Calculations on NaLi4CuAs2 (space group Cc) with r2SCAN meta-GGA yield a cell volume (Z = 4) of 516.8 Å³.
Calculations on Ti4Pd (space group I4/mmm) with PET-OMAD-S (machine-learned potential) yield a cell volume of 159.9 Å³ and a number of atoms in the cell of 10.
Calculations on MgMnPd2 (space group R-3m) with HSE12s yield a cell volume (hexagonal axes, Z = 3) of 190.6 Å³ and a volume per atom of 15.88 Å³.
With r2SCAN meta-GGA, we obtain for HgF2 (space group Pnma) a cell volume (Z = 4) of 155.5 Å³.
With SevenNet-l3i5 (machine-learned potential), we obtain for CaFe2PAs (space group I4mm) a cell volume of 158.0 Å³ and a number of atoms in the cell of 10.
With DFT (PBEsol), we obtain for Pb2Cd2SnSe5 (space group C2/m) a cell volume of 510.6 Å³, a number of formula units Z of 2 and a volume per atom of 25.53 Å³.
With r²SCAN+rVV10, we obtain for KNaSe (space group Pnma) a cell volume (Z = 4) of 328.6 Å³ and a volume per atom of 27.38 Å³.
With DFT (PBEsol), we obtain for NiSi2 (space group I4/mmm) a cell volume of 74.76 Å³ and a number of atoms in the cell of 6.
Calculations on CuGaSn2O6 (space group R3) with SevenNet-l3i5 (machine-learned potential) yield a cell volume (hexagonal axes) of 354.2 Å³ and a number of atoms in the cell of 30.
Calculations on NiPt (space group R-3m) with SevenNet-0 (machine-learned potential) yield a cell volume (hexagonal axes) of 81.01 Å³ and a number of formula units Z of 3.
Calculations on L12 NiAu3 (space group Pm-3m) with DFT (PBEsol) yield a cell volume of 61.57 Å³ and a number of atoms in the cell of 4.
Calculations on PbSiO3 (space group P2/c) with DFT (PBEsol) yield a cell volume of 892.8 Å³ and a number of atoms in the cell of 60.
With GFN1-xTB (tight binding), we obtain for Ga7P6As (space group Imm2) a cell volume of 635.3 Å³, a number of formula units Z of 2 and a volume per atom of 22.69 Å³.
With PBE+U, we obtain for CaMn2B2O6 (space group I4/mcm) a cell volume of 555.3 Å³ and a number of formula units Z of 4.
Calculations on Ga2B2PSb3 (space group R3m) with MACE-MPA-0 (machine-learned potential) yield a cell volume (hexagonal axes) of 515.0 Å³ and a number of atoms in the cell of 24.
With MACE-MPA-0 (machine-learned potential), we obtain for Zr8AgAuIn2 (space group C2/m) a cell volume of 526.6 Å³, a number of atoms in the cell of 24 and a volume per atom of 21.94 Å³.
With DFT (PBEsol), we obtain for Ta3NbRu3Co (space group Amm2) a cell volume of 241.7 Å³, a number of formula units Z of 2 and a volume per atom of 15.11 Å³.
With MACE-MPA-0+D3(BJ) (machine-learned potential), we obtain for LiBiBr4 (space group C2/m) a cell volume of 358.3 Å³, a number of formula units Z of 2 and a volume per atom of 29.86 Å³.
With r2SCAN meta-GGA, we obtain for ZrBe (space group Cmcm) a cell volume of 129.8 Å³ and a number of atoms in the cell of 8.
Calculations on B1 LiBr with r2SCAN meta-GGA yield a cell volume (8 atoms) of 162.5 Å³.
With r²SCAN+rVV10, we obtain for LaCe3Th2P6 (space group C2/m) a cell volume (24 atoms) of 620.4 Å³.
Calculations on SmMnSi (space group P4/nmm) with MACE-MPA-0 (machine-learned potential) yield a cell volume (6 atoms) of 117.9 Å³.
With r²SCAN+rVV10, we obtain for WMo2S6 (space group Cmcm) a cell volume (Z = 4) of 651.2 Å³.
Calculations on K2Nb5O9 (space group P4/mmm) with r2SCAN meta-GGA yield a cell volume (16 atoms) of 206.7 Å³ and a volume per atom of 12.92 Å³.
With r2SCAN meta-GGA, we obtain for ZrNF (space group R-3m) a cell volume (hexagonal axes) of 212.2 Å³ and a number of atoms in the cell of 18.
Calculations on Ca6AuAg (space group I4/mmm) with r²SCAN+D3(BJ)-ATM yield a cell volume of 517.7 Å³ and a number of formula units Z of 2.
Calculations on CdPb3SeTe3 (space group R3m) with r2SCAN meta-GGA yield a cell volume (hexagonal axes) of 760.7 Å³ and a number of formula units Z of 3.
With r2SCAN meta-GGA, we obtain for HfNi6Si4 (space group P-6m2) a cell volume (11 atoms) of 131.4 Å³ and a volume per atom of 11.95 Å³.
Calculations on Na4CuBr5 (space group R3m) with HSE06 hybrid DFT yield a cell volume (hexagonal axes) of 976.1 Å³ and a number of atoms in the cell of 30.
With DFT (PBE), we obtain for layered LiRhO2 (space group R-3m) a cell volume (hexagonal axes) of 118.1 Å³ and a number of atoms in the cell of 12.
Calculations on NaCd12In (space group Fm-3c) with r2SCAN meta-GGA yield a cell volume (Z = 8) of 2675 Å³.
With r²SCAN+D3(BJ), we obtain for NbMo3S2Se6 (space group P3m1) a cell volume of 241.9 Å³ and a number of atoms in the cell of 12.